Calculated properties

Zn₄P₆N₁₂S (space group No. 217), under uniaxial strain of -4.5% in the [111] direction; HSE06+BSE; RI at 589 nm (incl. excitons) 2.146
LiMg₆ScO₈ (space group No. 225); DD-r²SCANH; calculated band gap Eg 8.6 eV
L12 Pt₃Sn (space group No. 221), biaxial ε∥ = -2%, (001) plane; rev-vdW-DF2; wavenumber of the lowest-lying optical phonon at the Brillouin zone centre (negative if imaginary) 81.05 cm^-1
SbO₂(OH) (space group No. 2); HSE; calculated band gap Eg 3.6 eV
Mg9ZnIn2 (space group P4/mmm); r²SCAN; orbital-resolved DOS at EF for Zn 3d (eV⁻¹ per Zn atom) 0.005; orbital-resolved DOS at EF for In 5s (eV⁻¹ per In atom) 0.065; orbital-resolved DOS at EF for In 5p (eV⁻¹ per In atom) 0.63
Ti₃Ni₂Ru (space group No. 123); r²SCAN; calculated band gap Eg 0.0 eV
Ta3GaN (space group Cmcm); r²SCAN; avg. Bader charge (Ta) 1.00 e; avg. Bader charge (Ga) -1.14 e; avg. Bader charge (N) -1.86 e
Rb₂PbNiBr₆ (space group No. 225); HSE; calculated lowest direct bandgap 2.81 eV; calculated Eg (with SOC) 2.53 eV
In₀.₁₈₇₅Al₀.₁₂₅Ga₀.₆₈₇₅Sb/Ga₀.₀₆₂₅Al₀.₉₃₇₅Sb heterojunction (substrate: InAs₀.₅Sb₀.₅(001)); HSE06 + SOC; ΔEc (Ga0.0625Al0.9375Sb relative to In0.1875Al0.125Ga0.6875Sb) 0.521 eV; ΔEv (In0.1875Al0.125Ga0.6875Sb relative to Ga0.0625Al0.9375Sb) 0.365 eV; calculated band gap Eg of In₀.₁₈₇₅Al₀.₁₂₅Ga₀.₆₈₇₅Sb 0.325 eV; calculated band gap Eg of Ga0.0625Al0.9375Sb 1.211 eV
Rh₃Se₈/c-BN (001) interface; r²SCAN with HSE06 band edges (remark: this method failed its lab check); n-type Schottky barrier height 3.71 eV; p-type Schottky barrier height 2.07 eV
Mg₅RhCu₄ (space group No. 123); r²SCAN; occupation n_4d per Rh atom 8.9; normalized first moment of the occupied Rh 4d projected density of states about EF -2.09 eV; occupation n_3d per Cu atom 9.9; normalized first moment of the occupied Cu 3d projected density of states about EF -3.17 eV
Zn3TeS2 (space group Cc), Li on Zn's site, site 4a at 0.04 0.24 0.5, in the growth that favours it most; r²SCAN with HSE06 band edges (remark: further charges may be stable); defect formation energy at the valence band maximum (q = 0) 0.73 eV; defect formation energy at the valence band maximum (q = -1) 1.19 eV
zinc germanium arsenide (space group No. 160); r²SCAN (remark: metallic, and in good metals electrons carry most of the heat); B/G 1.97; P-wave velocity VP 4.57 km s⁻¹; sound velocity vT (shear mode) 2.51 km s⁻¹; average sound velocity 2.80 km s⁻¹; characteristic Debye temperature Θ 294 K; minimum lattice contribution to the thermal conductivity 0.66 W m⁻¹ K⁻¹; vs experiment: ZnGeAs2 (I-42d): transverse speed of sound 2.73 km/s, Debye temperature 263 K (from elastic constants)
Ra₃Bi₂MgO₉ (space group No. 164); r²SCAN; calculated Eg (with SOC) 0.00 eV
Cu₂GaAlTe₄ (space group No. 121); r²SCAN+rVV10; rms vibrational amplitude of copper in the c direction at 298 K 0.128 Å; u_rms of Cu perpendicular to c at 298 K 0.124 Å; rms vibrational amplitude of gallium in the c direction at 298 K 0.105 Å; u_rms of Ga perpendicular to c at 298 K 0.107 Å; rms vibrational amplitude of aluminum in the c direction at 298 K 0.106 Å; u_rms of Al perpendicular to c at 298 K 0.105 Å
SrAlSiP3 (space group P21); BLYP (remark: doubtful: it includes the strain energy of another functional's geometry); enthalpy of formation -0.7 eV/atom
Sr₂Pt₂Cu (space group No. 71); r²SCAN; electrical resistivity along the a axis at 300 K 14 μΩ·cm; electrical resistivity along the b axis at 300 K 8.6 μΩ·cm; c-axis resistivity at 300 K 22 μΩ·cm
IrSi/ZnO (0001) interface; r²SCAN; areal energy density of the interface 1.12 J m-2
Ba₂Mg₁₅In₂ (space group No. 166); r²SCAN; ratio of absorption cross-section to particle volume for a small sphere suspended in water at wavelengths of 400 to 700 nm 11 μm²/μm³; ratio of absorption cross-section to particle volume for a small sphere suspended in water at wavelengths of 700 to 1350 nm 2.5 μm²/μm³
3R-cuprous aluminate, oxygen monovacancy; r²SCAN with HSE06 band edges (remark: further charges may be stable); PL band width W(300 K) for electron capture by the +1 state 0.45 eV
CaReO4Cl·2H2O (space group Cmcm); r²SCAN; shear modulus μ 18.7 GPa; E-modulus 48.4 GPa; Poisson ratio 0.29; theoretical density 3.62 g/cc; bulk modulus (K) 37.8 GPa; AU 0.22
NiGa₂Te₄ (space group No. 1); r²SCAN+rVV10; F_vib(50 K) 23 meV atom⁻¹; F_vib(100 K) 16 meV atom⁻¹; F_vib(200 K) -10 meV atom⁻¹; F_vib(298 K) -47 meV atom⁻¹; F_vib(600 K) -206 meV atom⁻¹; F_vib(1000 K) -476 meV atom⁻¹
sulphur (space group No. 14); rev-vdW-DF2; calculated band gap Eg 2.1 eV; vs experiment: S (Fddd): band gap 2.5 eV
Hf₆CO (space group No. 12); r²SCAN; free-carrier plasma frequency 3.08 eV; root-mean-square Fermi velocity 3.45 ×10⁵ m/s; interconnect figure of merit ρλ 19.8 ×10⁻¹⁶ Ω m²; ωp,min 2.44 eV; ħω_p (max) 3.98 eV; resistivity–mean free path product along the best axis 12.1 ×10⁻¹⁶ Ω m²
VWAl (space group No. 156); r²SCAN; shear modulus μ 98.3 GPa; E-modulus 255 GPa; Poisson ratio 0.30; theoretical density 9.88 g/cc; bulk modulus (K) 207 GPa; AU 1.3
Hf₂Pd₂InSb (0 0 1) (space group No. 122), 2 Pd termination above Hf₂InSb, from the bulk band edges; HSE; CBM depth below vacuum 3.7 eV
Mg₅PdAl (space group No. 123); r²SCAN; CIE L* 89; CIELAB a* 0.00; b* coordinate in CIELAB colour space -2; CIELAB chroma 2
C₁₆H₁₆ClNO₃ (space group No. 4); r²SCAN+rVV10; electric field gradient (EFG) Vzz at nitrogen nuclei -9.16 ×10²¹ V/m²; EFG asymmetry parameter η at the N site 0.18; modulus of the nitrogen nuclear quadrupole coupling e²Qq/h 4.53 MHz; highest-frequency N NQR line 3.60 MHz; electric field gradient (EFG) Vzz at chlorine nuclei 34.4 ×10²¹ V/m²; EFG asymmetry parameter η at the Cl site 0.13
MnIrGe (space group No. 189); r²SCAN; orbital-resolved DOS at EF for Mn 3d (eV⁻¹ per Mn atom) 0.24; orbital-resolved DOS at EF for Ir 5d (eV⁻¹ per Ir atom) 0.26; orbital-resolved DOS at EF for Ge 4s (eV⁻¹ per Ge atom) 0.020; orbital-resolved DOS at EF for Ge 4p (eV⁻¹ per Ge atom) 0.17
lead(II) hydroxide (space group No. 8); r²SCAN; energy above the convex hull 62 meV atom⁻¹; energy of cohesion 3.70 eV/atom; theoretical density 6.53 g/cc; formation energy E_f calculated with spin–orbit coupling (SOC) -1.008 eV/atom; vs experiment: Pb(OH)2 (phase not stated): density 5.69 g/cm³; Pb(OH)2 (phase not stated): formation enthalpy -514.5 kJ/mol (298.15 K)
Ni₂FeGeO₆ (space group No. 1); r²SCAN+U; electric field gradient (EFG) Vzz at iron nuclei 2.13 ×10²¹ V/m²; EFG asymmetry parameter η at the Fe site 0.37; electric field gradient (EFG) Vzz at germanium nuclei 4.36 ×10²¹ V/m²; EFG asymmetry parameter η at the Ge site 0.30; modulus of the germanium nuclear quadrupole coupling e²Qq/h 20.7 MHz; highest-frequency Ge NQR line 3.42 MHz
ordered Sr₀.₆₂₅Ca₀.₃₇₅ (space group No. 65); r²SCAN; slope of ln(magnetic moment) vs. ln(volume) 4.02; bulk modulus (K) 13.5 GPa